We ran r2SCAN+rVV10 on RbAg₂BiCl₆ (R3, #146) and found that its formation energy is -1.2 eV per atom.
We ran BLYP on Mg4Zn4SeTe7 (Pmm2) and found that its formation energy is -0.8 eV per atom.
When SrZn₅ (F4̄3m, #216) is calculated with HSE06 hybrid DFT, the formation energy is 0.0 eV per atom.
We ran r2SCAN meta-GGA on Sr₄ON₂ (P2₁/c, #14) and found that its formation energy is -1.3 eV per atom.